Calculated properties

Li4CuAlSe4 (I-42m) by DFT-HSE06 -> net moment 0.00 μB/formula unit
lead(II) sulfite (Pnma) by r2SCAN+rVV10 -> magnetic moment per formula unit 0.00 μB
Sr2SeCl2 (P-3m1) by r2SCAN+rVV10 -> magnetic moment per formula unit 0.00 μB
BaLaScHfO6 (R3) by DFT-r2SCAN -> total magnetic moment 0.00 μB/formula unit
Hf2VPtSe6Te2 (Pm) by r2SCAN+D3(BJ) (remark: another spin order may be lower) -> magnetic moment per formula unit 1.38 μB
GdNi4In (F-43m) by PBEsol+U -> magnetic moment 6.97 μB per formula unit
mackinawite (ferrous sulfide) by r2SCAN+rVV10 -> magnetic moment 0.00 μB per formula unit
C14 ScOs2 by HSEsol -> magnetic moment per formula unit 0.4 μB
Ba2BiTe (C2/m) by r2SCAN+rVV10 -> magnetic moment 0.00 μB per formula unit
Cu3Sn3S8 (R-3m) by r2SCAN+rVV10 -> net magnetic moment per formula unit 1.00 μB
LiOH·H2O (Ama2) by r2SCAN+rVV10 -> net moment per formula unit 0.00 μB
La3PdSn2 (Pnma) by DFT-r2SCAN -> total magnetic moment 0.95 μB per formula unit